Computed values

According to r2SCAN, Mg2Pt9Ge [P4/mmm] has a field gradient Vzz (Mg) of 0.03 ×10²¹ V/m², a field gradient Vzz (Ge) of 0.73 ×10²¹ V/m², a field gradient's asymmetry (Ge) of 0.00, a quadrupole coupling size (Ge) of 3.46 MHz and a highest NQR line (Ge) of 0.577 MHz. According to HSE06, ZrPd<sub>3</sub>Au<sub>2</sub> [Cmmm, #65] has a volume of 16.5 Å³/atom. According to HISS+SOC, Nb<sub>2</sub>Al<sub>3</sub> [P4/m, #83] has a volume of 16.2 Å³/atom. According to r2SCAN, Mg<sub>4</sub>CuAu<sub>5</sub> [P4/mmm, #123] has a unscreened plasma energy of free electrons of 7.92 eV, a least unscreened plasma energy over polarisations of 7.64 eV, a plasmonic quality −ε1/ε2 at 633 nm of 2.2, a sunlight absorbed by an opaque piece of 15 %, a daylight through a 10 nm film of 28 % and a width of hyperbolic range of 0.00 eV. According to HSE06+D3(BJ), CuSiO<sub>3</sub> [Pmma, #51] (+1% equibiaxial strain in (001), other strain components zero) (remark: not the ground state; without LO-TO splitting) has a highest zone-center phonon of 1117 cm-1. According to r2SCAN, ZnMn<sub>2</sub>Se<sub>4</sub> [Fd-3m, #227] has an elastic constant (C11) of 78.0 GPa, an elastic constant (C12) of 63.6 GPa and an elastic constant (C44) of 34.3 GPa. At the PET-OMAD-S (machine-learned potential) level, HfPd<sub>2</sub>Al [P6<sub>3</sub>/mmc, #194] shows a shear modulus (Hill average) of 55.93 GPa, a Young's modulus (Hill average) of 149.5 GPa, an energy relative to the Fm-3m structure of -13.42 meV/atom, a Poisson's ratio (Hill average) of 0.336, a longitudinal speed of sound in a polycrystal of 4.646 km/s and a transverse speed of sound in a polycrystal of 2.308 km/s. According to r2SCAN, Cu4TiS4 [I-42m] has a mean Bader charge (Cu) of 0.51 e, a mean Bader charge (Ti) of 1.63 e and a mean Bader charge (S) of -0.92 e. According to PBEsol, SnSi3 [R3m] (on the lattice of GeSi3) has a density of states within about 0.2 eV of the Fermi level of 0.094 states/eV per atom. According to LDA, Ba<sub>2</sub>LuInAu<sub>2</sub>Te<sub>6</sub> [C2/m, #12] has a calculated band gap of 0.00 eV. At the r2SCAN level, LiBeBO<sub>3</sub> [P-1, #2] shows a shear modulus of 54.0 GPa, a Young's modulus of 138 GPa, a Poisson ratio of 0.28, a density of 2.46 g/cm³, a hydrostatic bulk modulus of 86.8 GPa and a universal anisotropy index of 3.5. According to HSE06, MgMnCu<sub>2</sub>S<sub>4</sub>(100) [I-42m, #121] (thickness t = 13.3 Å) has a work function of 5.67 eV. According to r²SCAN with HSE06 band edges, a vacancy on the Sr sublattice in Sr<sub>2</sub>ScGaS<sub>5</sub> [Cmc2<sub>1</sub>, #36] (4a position (0, 0.12, 0), optimal growth conditions for forming this defect) (remark: further charges may be stable) has a formation energy with Fermi level in mid gap of 1.23 eV. According to r²SCAN+rVV10, NaAlGe<sub>5</sub> [P1, #1] has a volume of 22.6 Å³/atom. According to r2SCAN, Ti<sub>2</sub>MoCr [R-3m, #166] has a largest atomic moment of 2.80 μB, a magnetisation of 0.00 T, a size of the spin polarisation at Fermi level of 0.00 % and a lead of parallel spins over the best other order of -441 meV per magnetic atom. According to r²SCAN+rVV10, InSiS<sub>3</sub> [P-31m, #162] has a magnetic moment of 0.00 μB/atom.